Simulation summary

HSE run on GaAl4P2Sb3 in Cm finished: unit cell volume (20 atoms) = 506.9 Å³